Computed values

formula, space group, method, remark, result
FeLiO6Ti2, "R3, no. 146", MACE-MPA-0 (machine-learned potential), not the ground state, "volume of the conventional unit cell (hexagonal axes, 30 atoms) 312.7 Å³"
Cu4Bi, I4/m, HSE12, -, volume of the conventional unit cell 153.1 Å³; number of atoms in the cell 10; volume per atom 15.31 Å³
GeO2, "Pna21, no. 33", HSE06, -, unit cell volume 194.1 Å³; number of atoms in the cell 12
As4N6O, "Pnnm, no. 58", PBEsol, -, unit cell volume 353.2 Å³; number of atoms in the cell 22; volume per atom 16.06 Å³
As2CuMgY, "Cm, no. 8", HSE06, -, volume of the unit cell 207.0 Å³; number of formula units Z 2
Al3Co2Mn3, "P4/mmm, no. 123", r²SCAN, -, conventional cell volume (8 atoms) 99.68 Å³
2H-WTe2, P63/mmc, r2SCAN+rVV10, -, unit-cell volume 154.1 Å³; number of atoms in the cell 6
Rb2SrSnTe4, I-42m, r2SCAN+rVV10, -, unit-cell volume (Z = 2) 611.0 Å³
Sr2ZrHfO6, P4/mcc, MACE-MPA-0 (machine-learned potential), -, volume of the unit cell 283.6 Å³; number of formula units Z 2
PbS, "P63/mmc, no. 194", PBEsol, -, volume of the conventional unit cell (4 atoms) 128.4 Å³
AsBGa2Sb2, "P3m1, no. 156", PET-MAD-S 1.6 (machine-learned potential), -, volume of the unit cell 138.6 Å³; number of formula units Z 1
KLiPaS3, "P21/m, no. 11", r2SCAN+rVV10, -, unit cell volume 308.6 Å³; number of formula units Z 2
GaSc5, "Cmmm, no. 65", r²SCAN, -, unit cell volume 270.0 Å³; number of formula units Z 2; volume per atom 22.50 Å³
F6KRb2U, "P21/c, no. 14", r²SCAN, -, unit-cell volume 421.6 Å³; number of formula units Z 2
Fe6SiZn, "R-3m, no. 166", PET-OMat-S (machine-learned potential), -, "volume of the unit cell (hexagonal axes, Z = 3) 270.1 Å³"
KO2Sb, "C2/c, no. 15", r²SCAN, -, volume of the conventional unit cell (16 atoms) 300.7 Å³; volume per atom 18.79 Å³
Co3Pt, Pm-3m, PBE, -, unit cell volume (4 atoms) 49.12 Å³; volume per atom 12.28 Å³
rocksalt AsIn, "Fm-3m, no. 225", PBEsol, -, conventional cell volume (8 atoms) 180.6 Å³
Ba4GeO12Sn3, "P1, no. 1", PBEsol, -, unit cell volume 359.1 Å³; number of formula units Z 1
ScSe3Y, "Pnma, no. 62", r²SCAN, -, unit cell volume 486.0 Å³; number of formula units Z 4; volume per atom 24.30 Å³
ClF3, "Pnma, no. 62", r2SCAN+rVV10, -, unit cell volume (Z = 4) 221.1 Å³
Ce2O2Se, "P-3m1, no. 164", r²SCAN, -, cell volume V 98.56 Å³; number of atoms in the cell 5; volume per atom 19.71 Å³
Al3NO7, "R3m, no. 160", PBEsol, -, "cell volume (hexagonal axes, 33 atoms) 340.9 Å³"
NiSi, "Pmmn, no. 59", PBEsol, -, conventional cell volume (Z = 2) 45.24 Å³
Au3GaSn4Sr2, "P-4m2, no. 115", r²SCAN, -, volume of the conventional unit cell 251.1 Å³; number of formula units Z 1
BaBrPSr, "R3m, no. 160", r2SCAN+D3(BJ)-ATM, -, cell volume (hexagonal axes) 409.7 Å³; number of atoms in the cell 12
Hg2MgSSe2, "P1, no. 1", PET-OMat-S+D3(BJ) (machine-learned potential), -, volume of the unit cell (6 atoms) 161.8 Å³
NZP-type O12P3RbTi2, -, vdW-DF3-opt2, -, unit cell volume (hexagonal axes) 1433 Å³; number of formula units Z 6
Au2In2MgSr, "P-3m1, no. 164", LDA, -, unit cell volume 137.4 Å³; number of formula units Z 1; volume per atom 22.89 Å³
B4Cr2NbTa, "Cm, no. 8", PBEsol, -, unit cell volume 311.6 Å³; number of formula units Z 4
As6BGa5, "Pm, no. 6", PET-OMAD-S (machine-learned potential), -, volume of the conventional unit cell 252.0 Å³; number of atoms in the cell 12
MoS4W, "P-6m2, no. 187", PBE+D3(BJ), -, volume of the unit cell 104.1 Å³; number of formula units Z 1